{"formula": "zinc sulfide (ZnS)", "sg": "P3m1, #156", "case": "V_Zn, 1b site (1/3, 2/3, 0.13)", "xc": "r²SCAN with HSE06 band edges", "transition level ε(-1/-2) measured from the VBM [eV]": 1.32, "transition level ε(-1/-2) measured down from the CBM [eV]": 2.06}
{"formula": "a-O0.7143Ta0.2857", "case": "I_O, average over sites", "xc": "r²SCAN", "remark": "the same calculation in HSE06 failed its lab check; a learned potential made the glass", "transition level ε(+1/0) measured from the VBM [eV]": 3.52, "acceptor ionization energy (0/-1) [eV]": 3.51, "transition level ε(+1/-1) measured from the VBM [eV]": 3.51}
{"formula": "GeSeS", "sg": "P21/c, #14", "case": "V_S", "xc": "DD-RSH-CAM", "transition level ε(+2/0) measured from the VBM [eV]": 0.71, "transition level ε(+2/0) measured down from the CBM [eV]": 2.49, "acceptor ionization energy (0/-1) [eV]": 2.62, "transition level ε(0/-1) measured down from the CBM [eV]": 0.57, "transition level ε(-1/-2) measured from the VBM [eV]": 2.70, "transition level ε(-1/-2) measured down from the CBM [eV]": 0.49}
{"formula": "SnCaSr", "sg": "Pnma, #62", "case": "La_Sr", "xc": "HSE", "transition level ε(+1/0) measured from the VBM [eV]": 0.67, "donor ionization energy (+1/0) [eV]": 0.00}
{"formula": "CaWO4", "sg": "I41/a", "case": "Li on Ca's site", "xc": "HSE", "remark": "further charges may be stable", "acceptor ionization energy (0/-1) [eV]": 0.67, "transition level ε(0/-1) measured down from the CBM [eV]": 5.02}
{"formula": "BiYO3", "sg": "Pnma, #62", "case": "Sn_Bi", "xc": "HSE", "transition level ε(+1/-1) measured from the VBM [eV]": 2.01, "transition level ε(+1/-1) measured down from the CBM [eV]": 1.93}
{"formula": "Nb2ZrZnO8", "sg": "P2, #3", "case": "V_Nb, Wyckoff position 1d (0.5, 0.89, 0.5)", "xc": "HSE", "remark": "further charges may be stable", "transition level ε(+3/0) measured from the VBM [eV]": 1.00, "transition level ε(+3/0) measured down from the CBM [eV]": 3.86, "acceptor ionization energy (0/-1) [eV]": 1.94, "transition level ε(0/-1) measured down from the CBM [eV]": 2.91, "transition level ε(-1/-5) measured from the VBM [eV]": 2.30, "transition level ε(-1/-5) measured down from the CBM [eV]": 2.56}
{"formula": "Zn2CdS3", "sg": "Cc, #9", "case": "Cr_Zn, Wyckoff position 4a (0.0, 0.25, 0.5)", "xc": "r²SCAN with HSE06 band edges", "transition level ε(+2/+1) measured from the VBM [eV]": 0.33, "transition level ε(+2/+1) measured down from the CBM [eV]": 2.49, "transition level ε(+1/0) measured from the VBM [eV]": 1.16, "donor ionization energy (+1/0) [eV]": 1.66, "acceptor ionization energy (0/-1) [eV]": 2.61, "transition level ε(0/-1) measured down from the CBM [eV]": 0.21}
{"formula": "Gd2S3-type yttrium oxide", "case": "F_O, multiplicity 4, Wyckoff letter c, fractional position 0.03, 0.25, 0.39", "xc": "r²SCAN with HSE06 band edges", "transition level ε(+1/0) measured from the VBM [eV]": 4.26, "donor ionization energy (+1/0) [eV]": 0.02}
{"formula": "VTa9O25", "sg": "I-4, #82", "case": "antisite vanadium on the Ta sublattice, 8g (0.12, 0.68, 1.0)", "xc": "HSE", "acceptor ionization energy (0/-1) [eV]": 2.11, "transition level ε(0/-1) measured down from the CBM [eV]": 1.94, "transition level ε(-1/-2) measured from the VBM [eV]": 3.03, "transition level ε(-1/-2) measured down from the CBM [eV]": 1.02}
{"formula": "Cd3Mg2Se5", "sg": "I-4m2, #119", "case": "In_Cd, on the 4e position, fractional coordinates 0, 0, 0.2", "xc": "DD-RSH-CAM", "transition level ε(+1/0) measured from the VBM [eV]": 2.89, "donor ionization energy (+1/0) [eV]": 0.03}
{"formula": "BeAg2GeS4", "sg": "I-4, #82", "case": "F_S", "xc": "HSE", "transition level ε(+1/0) measured from the VBM [eV]": 1.21, "donor ionization energy (+1/0) [eV]": 1.45, "acceptor ionization energy (0/-1) [eV]": 1.27, "transition level ε(0/-1) measured down from the CBM [eV]": 1.39}
{"formula": "Zr3GeO8", "sg": "I-42m, #121", "case": "V_O, Wyckoff site 8i, x = 0.21, y = 0.21, z = 0.41", "xc": "r²SCAN with HSE06 band edges", "remark": "further charges may be stable", "transition level ε(+2/0) measured from the VBM [eV]": 2.91, "transition level ε(+2/0) measured down from the CBM [eV]": 2.82, "acceptor ionization energy (0/-1) [eV]": 5.16, "transition level ε(0/-1) measured down from the CBM [eV]": 0.56, "transition level ε(-1/-2) measured from the VBM [eV]": 5.50, "transition level ε(-1/-2) measured down from the CBM [eV]": 0.22}
{"formula": "Bi2CaO4", "sg": "C2/c, #15", "case": "O_i", "xc": "HSE", "transition level ε(+2/0) measured from the VBM [eV]": 1.38, "transition level ε(+2/0) measured down from the CBM [eV]": 2.29, "acceptor ionization energy (0/-1) [eV]": 1.68, "transition level ε(0/-1) measured down from the CBM [eV]": 1.99, "transition level ε(-1/-2) measured from the VBM [eV]": 1.93, "transition level ε(-1/-2) measured down from the CBM [eV]": 1.74}
{"formula": "CdGa4As4S", "sg": "R3m", "case": "interstitial H", "xc": "HSE", "transition level ε(+1/-1) measured from the VBM [eV]": 1.02, "transition level ε(+1/-1) measured down from the CBM [eV]": 0.22}
{"formula": "zinc-blende ZnSe", "sg": "F-43m", "case": "N on Se's site next to a vacancy of Se", "xc": "HSE", "transition level ε(+1/-1) measured from the VBM [eV]": 1.69, "transition level ε(+1/-1) measured down from the CBM [eV]": 0.72}